Computed values

C15 LuIr2
functional: AM05
unit cell volume: 408.0 Å³
number of atoms in the cell: 24

Ba2MnSO6 (P4/mmm)
functional: GGA-PBEsol
remark: not the ground state
unit cell volume: 119.9 Å³
number of atoms in the cell: 10

cubic GeTe
functional: GGA-PBEsol
unit cell volume (8 atoms): 206.0 Å³

Ba4Mg8SnBiAs6 (I-42m)
functional: GGA-PBEsol
unit cell volume (Z = 2): 1041 Å³